Within r²SCAN, tetragonal ScZnGa<sub>5</sub> (P4/mmm) is found to have a bulk modulus of 73 GPa.
triclinic AuNp(PO<sub>4</sub>)<sub>2</sub> (P-1) was studied in r2SCAN+U, where its field gradient Vzz (P) equals -3.07 ×10²¹ V/m² and its field gradient's asymmetry (P) equals 0.35.
HgInSBr (P3m1) was studied in r2SCAN+rVV10, where its mean Bader charge (Hg) equals 0.19 e, its mean Bader charge (In) equals 1.12 e, its mean Bader charge (S) equals -0.88 e and its mean Bader charge (Br) equals -0.43 e.
The (101) surface of tetragonal Ga<sub>2</sub>TeS<sub>2</sub> (I4<sub>1</sub>md) was studied in r²SCAN (remark: may be polar), where its surface energy equals 0.53 J/m2.
BaCdIn3 (I-4m2) (-1% uniaxial strain along [100]) was studied in PET-MAD-S 1.6 (machine-learned potential), where its volume equals 29.2 Å³/atom.
Within r²SCAN, tetragonal Ti<sub>4</sub>TaN<sub>5</sub> (I4/m) is found to have a resistivity at 300 K of 23.7 μΩ cm.
monoclinic MgMn<sub>3</sub>CrO<sub>8</sub> (C2/m) was studied in r²SCAN, where its mean spins with what they induce (Cr) equals 2.87 μB.
Within rigid-ion Morse (force field), orthorhombic SiGeO<sub>4</sub> (Pnc2) is found to have a volume of 9.1 Å³/atom.